crystal, symmetry, method, real part of the dielectric function at 633 nm, imaginary permittivity ε″ at 633 nm
V2FeNi9, P4/mmm, DFT (r2SCAN), -7.1, 46
monoclinic vanadium tungsten molybdenum carbide (V₂WMoC₃), Cm, DFT (r2SCAN), 0.78, 22
tetragonal lanthanum rhodium nitride (LaRhN), P4₂/mmc, DFT (r2SCAN), 1.5, 17
MgGa6Al5, C2/m, DFT (r2SCAN), -58, 20
hexagonal intermetallic RuZn₁₅, P6̄m2, DFT (r2SCAN), 3.0, 27
hexagonal hafnium ruthenium phosphide (HfRuP), P6̄2m, DFT (r2SCAN), 14, 19
orthorhombic palladium platinum arsenide (Pd₂PtAs), Cmcm, DFT (r2SCAN), -3.5, 19
hexagonal intermetallic TbAuSn, P6₃mc, DFT (r2SCAN), 19, 31
hexagonal intermetallic CaMg₃Pd₂, P6/mmm, DFT (r2SCAN), -14, 6.6
tetragonal intermetallic Sr₅Sn₃, I4/mcm, DFT (r2SCAN), 17, 21
CaRhGa, Pnma, DFT (r2SCAN), -4.9, 19
YCoNiB2, I-4m2, DFT (r2SCAN), 1.4, 17
tetragonal intermetallic Sc₈Ti, I4/mmm, DFT (r2SCAN), -2.0, 13
rhombohedral Sb₈S₃, R3̄m, r2SCAN+rVV10, 18, 32
monoclinic neodymium palladium scandium telluride (NdPdScTe₃), P2₁/m, r2SCAN+rVV10, 15, 15
tetragonal intermetallic LaScHfIr₂, I4̄m2, DFT (r2SCAN), 2.0, 15
trigonal intermetallic CoRhIr, P3m1, DFT (r2SCAN), -26, 27
orthorhombic strontium germanide (SrGe), Pnma, DFT (r2SCAN), 17, 12
monoclinic intermetallic NiPd₂Bi₄, C2/m, DFT (r2SCAN), -15, 22
monoclinic yttrium scandium arsenide (Y₅ScAs₆), C2/m, DFT (r2SCAN), 8.7, 11
orthorhombic yttrium indium sulfide (Y₄InS₂), Cmcm, r2SCAN+rVV10, 2.3, 13
tetragonal intermetallic NbPd₁₄In, P4/mmm, DFT (r2SCAN), -14, 26
tetragonal intermetallic Sc₂MgIr₄Ga, P4/mmm, DFT (r2SCAN), -5.1, 24
tetragonal intermetallic BaCa₂Al, P4/mmm, DFT (r2SCAN), -5.0, 10
orthorhombic ordered Mg₁.₅Zn₄.₅Ga, Immm, DFT (r2SCAN), -25, 29
tetragonal calcium lanthanum selenide (Ca₄LaSe₅), I4/mmm, r2SCAN+rVV10, 3.7, 1.0
HfCo2Ga3, P6/mmm, DFT (r2SCAN), 0.17, 18
orthorhombic barium calcium aluminum germanide (BaCa₂Al₂Ge₂), Immm, DFT (r2SCAN), 11, 12
monoclinic AsP, C2/m, r2SCAN+rVV10, 14, 3.0
Ag7As, Fm-3m, DFT (r2SCAN), -15, 13
Y3MgNi8, R3m, DFT (r2SCAN), -6.6, 20
tetragonal intermetallic Sc₃RhAu₂, P4/mmm, DFT (r2SCAN), -3.6, 5.9